GGA-PBEsol gives HgZnSe2 (No. 160) a unit-cell volume (hexagonal axes, 12 atoms) of 306.9 Å³ and a volume per atom of 25.57 Å³.
r²SCAN gives MgMn2Au9 (No. 123) a conventional cell volume of 206.3 Å³ and a number of formula units Z of 1.